First-principles data

Crystal & Space group & Functional & Plasma frequency [eV] & Fermi velocity v$_{F}$ (rms) [×10⁵ m/s] & ρ·λ [×10⁻¹⁶ Ω m²] & Plasma frequency along the direction where it is lowest [eV] & ω$_{p}$,max [eV] & Best-axis ρλ [×10⁻¹⁶ Ω m²] \\
\hline
Sr-Mg compound Sr$_{8}$Mg & I4/mmm & r2SCAN meta-GGA & 2.01 & 3.32 & 43.8 & 1.92 & 2.18 & 41.5 \\
Pd-Pt-In compound Pd$_{3}$Pt$_{3}$In & P6$_{3}$/m & r2SCAN meta-GGA & 3.31 & 2.19 & 12.6 & 3.15 & 3.60 & 10.7 \\
Y2Mn2Ge2C & C2/m & r2SCAN meta-GGA & 1.77 & 2.25 & 37.2 & 0.87 & 2.37 & 21.7 \\
Ba$_{2}$Pt$_{4}$Ge$_{3}$Bi & P-4m2 & r2SCAN meta-GGA & 3.90 & 5.07 & 19.1 & 2.63 & 4.40 & 14.6 \\
silver platinum telluride (AgPtTe$_{4}$) & P2/m & r²SCAN+rVV10 & 4.05 & 6.23 & 20.1 & 3.33 & 4.49 & 16.1 \\
strontium calcium yttrium telluride (Sr$_{3}$CaY$_{3}$Te$_{8}$) & R-3m & r²SCAN+rVV10 & 2.23 & 5.26 & 52.3 & 2.12 & 2.29 & 50.5 \\
Ti-Fe-Ru compound Ti$_{4}$FeRu & Amm2 & r2SCAN meta-GGA & 3.10 & 2.78 & 15.7 & 2.04 & 3.95 & 9.65 \\
copper niobium sulfide (Cu$_{2}$Nb$_{3}$S$_{6}$) & P3m1 & r²SCAN+rVV10 & 2.10 & 2.80 & 33.9 & 0.21 & 2.56 & 22.7 \\
shandite Ni$_{3}$Sn$_{2}$S$_{2}$ & - & r2SCAN meta-GGA & 3.28 & 4.08 & 20.6 & 2.30 & 3.67 & 17.1 \\
Y2IrPdC & P4/mmm & r2SCAN meta-GGA & 4.87 & 6.78 & 14.6 & 3.72 & 6.59 & 8.51 \\
Ti-Sn-Bi compound TiSnBi & Fddd & r2SCAN meta-GGA & 3.14 & 4.36 & 23.7 & 2.72 & 3.35 & 20.7 \\
thorium palladium silicide (ThPd$_{2}$Si$_{2}$) & I4/mmm & r2SCAN meta-GGA & 4.96 & 6.29 & 12.8 & 4.40 & 5.93 & 9.29 \\
SrAg2MnBr8 & P2/m & r²SCAN+U+rVV10 & 1.27 & 2.11 & 69.3 & 0.54 & 1.96 & 31.4 \\
Zr-Ga compound Zr$_{3}$Ga & I4/mmm & r2SCAN meta-GGA & 3.87 & 3.79 & 13.5 & 2.62 & 4.36 & 11.0 \\
zirconium manganese phosphide (ZrMnP) & P2$_{1}$/m & r2SCAN meta-GGA & 1.97 & 2.17 & 30.2 & 1.73 & 2.25 & 25.2 \\
NbRu2Zn & P4/mmm & r2SCAN meta-GGA & 4.75 & 5.54 & 12.8 & 3.61 & 5.23 & 10.6 \\
magnesium manganese antimonide (MgMnSb) & Pnma & r2SCAN meta-GGA & 2.15 & 2.76 & 35.6 & 1.45 & 2.76 & 25.3 \\
Fe-Rh-Pd compound Fe$_{5}$Rh$_{4}$Pd & P4/mmm & r2SCAN meta-GGA & 5.10 & 3.89 & 11.7 & 4.86 & 5.21 & 10.2 \\
VCoNi & Cmcm & r2SCAN meta-GGA & 2.41 & 2.43 & 22.8 & 1.09 & 3.16 & 14.1 \\
Hf-Cu-Sn compound Hf$_{5}$CuSn$_{3}$ & P6$_{3}$/mcm & r2SCAN meta-GGA & 2.79 & 2.72 & 19.1 & 2.11 & 3.80 & 11.0 \\
Cr-Fe compound Cr$_{3}$Fe$_{4}$ & I4/mmm & r2SCAN meta-GGA & 3.16 & 2.07 & 12.3 & 0.33 & 3.87 & 8.24 \\